Computed values

Y2ZnTiO6 (No. 146), T = 600 K
functional: DFT (r2SCAN)
median phonon mean free path for heat conduction: 17 nm
median group velocity vg of the heat carriers: 3.2 km/s
median relaxation time of heat-carrying phonons: 4.4 ps

Ti5ZnBi3 (No. 193)
functional: DFT (r2SCAN)
(ρλ)_max (worst transport axis): 30.3 ×10⁻¹⁶ Ω m²

Bi2AuO5 (No. 130)
functional: DFT (r2SCAN)
ħω_p (intraband, unscreened): 1.42 eV
minimum principal-axis bare plasma energy ħω_p,min: 0.61 eV
lowest volume plasmon energy Ep: 10.64 eV
solar absorptance αs (opaque): 75 %
daylight transmission at 10 nm thickness: 71 %
spectral width of the indefinite-permittivity range: 0.19 eV

monolayer SnS2 on Sc(10-10)
functional: r2SCAN+rVV10
remark: the sheet didn't stay whole
unrelaxed work of adhesion: 11.578 J/m2
interfacial separation d_int: -0.794 Å
work function Φ of the contact: 3.633 eV
ΔE_vac on adding the sheet: 1.393 eV

Sr2AuO4 (No. 139)
functional: HISS
cell volume per atom: 14.5 Å³ per atom

NaZnP (No. 129), O_P center, optimal growth conditions for forming the defect
functional: r2SCAN with HSE06 band edges
remark: further charges may be stable
ΔEf(q = +1) with the Fermi energy at the VBM: 1.33 eV
ΔEf(q = 0) with the Fermi energy at the VBM: 2.69 eV
ΔEf(q = -1) with the Fermi energy at the VBM: 3.86 eV

sodium tetrahydroxozincate (No. 14)
functional: hybrid DFT (HSE06)
calculated direct band gap: 5.21 eV
calculated band gap including spin-orbit coupling: 5.21 eV

nickel disilicide (No. 225), (110) plane strained biaxially by -2.25%
functional: HISS
lowest Γ-point phonon frequency excluding acoustic modes (imaginary reported as negative): 316.4 1/cm

Zn3BeS4 (No. 121), Zn_i center
functional: r2SCAN with HSE06 band edges
remark: further charges may be stable
ε(+2/+1) − Ev: 2.64 eV
Ec − ε(+2/+1): 1.36 eV
ε(+1/0) − Ev: 2.65 eV
Ec − ε(+1/0): 1.35 eV
ε(0/-2) − Ev: 3.48 eV
Ec − ε(0/-2): 0.52 eV

RbSmSe2 (No. 166), conduction-band electrons
functional: hybrid DFT (HSE06)
thermoelectric power at 900 K and a carrier density of 1e+18 cm⁻³: -673 μV/K
thermoelectric power at 900 K and a carrier density of 1e+19 cm⁻³: -475 μV/K
thermoelectric power at 900 K and a carrier density of 1e+20 cm⁻³: -280 μV/K
thermoelectric power at 900 K and a carrier density of 1e+21 cm⁻³: -113 μV/K

NiAs-type barium oxide (No. 194)
functional: DFT (r2SCAN)
effective hole mass parallel to the ab plane: 1.8 m_e
hole effective mass along the c axis: 0.74 m_e

FeW3(PO4)6 (P1)
functional: r2SCAN+U
O 2p PDOS per atom integrated over occupied states: 5.0
normalized first moment of the occupied O 2p projected density of states about the VBM: -4.77 eV

orthorhombic potassium thioantimonate
functional: hybrid DFT (HSE06)
calculated direct band gap: 3.40 eV
calculated band gap including spin-orbit coupling: 3.39 eV
calculated direct band gap with SOC: 3.39 eV

KZnAs (No. 194)
functional: r2SCAN + spin-orbit coupling
bandgap (r2SCAN, SOC included): 0.83 eV

Au4Ga3Sb3 (No. 156)
functional: DFT (r2SCAN)
Sb 5s PDOS per atom integrated over occupied states: 1.8
normalized first moment of the occupied Sb 5s projected density of states about EF: -9.30 eV
Sb 5p PDOS per atom integrated over occupied states: 3.3
normalized first moment of the occupied Sb 5p projected density of states about EF: -3.65 eV

K2YNb6Cl18 (No. 148)
functional: r2SCAN shifted to the HSE06 gap
calculated onset–gap separation (E_onset − E_gap): 0.01 eV
direct absorption onset at α = 10 μm⁻¹: 0.94 eV
theoretical maximum power conversion efficiency of a 0.5 μm thick solar cell from direct absorption: 15.1 %